r2SCAN + spin-orbit coupling gives CoMn3N4 (space group I-42m) a Co orbital magnetic moment (spin quantization axis along c) of 0.060 μ_B and a Co orbital magnetic moment (spin quantization axis along a) of 0.060 μ_B.
r2SCAN predicts that a (100) slab of Ga3IrN20O56 (space group P1, no. 1) (remark: perhaps lowered by a distortion) has a specific surface energy of 0.08 J/m^2.
HSE06 gives SnMnSr2O6 (space group I4/m, no. 87) (-2.4% equibiaxial strain in (001)) a computed energy band gap of 2.45 eV.
r2SCAN gives Ta2CaO6 (space group P4_2/mnm, no. 136) an energy spacing of the two uppermost valence bands of 0.17 eV.